Computed values

According to r2SCAN+rVV10, rhombohedral MgGa₂S₄ (R3̄m, no. 166) has a net magnetization of 0.0 μB per atom.
According to MN15-L, Co7In (Fm-3m) (at 7.5 GPa) has a net magnetization of 1.6 μB per atom.